First-principles data

| Formula | Symmetry | Method | Volume of the unit cell [Å³] | Number of formula units Z |
|---|---|---|---|---|
| Zr₂CoRh | Cmmm | GGA-PBEsol | 261.3 | 4 |